First-principles data

crystal  space group  method  remark  result
Hf$_{2}$NiAsP  P6$_{3}$/mmc, hexagonal  DFT-r2SCAN  -  magnetic moment 0.00 μB per formula unit
Zr$_{2}$CoNiPb$_{2}$  P$\bar{4}$m2, tetragonal  DFT-PBEsol  another spin order may be lower  total spin moment 0.64 μB per formula unit
Mn4Co5Ga  C2/m  DFT-r2SCAN  -  magnetic moment 16.1 μB per formula unit
Tl$_{2}$Pb$_{2}$CrO$_{6}$  I4/mmm, tetragonal  PBE+rVV10L+U  another spin order may be lower  magnetic moment 1.52 μB per formula unit